Calculated properties

Formula, Space group, Case, Functional, Change of the net moment by a vacancy [μB]
GaAlSb2, P-4m2, neutral Al vacancy, r²SCAN, 0.00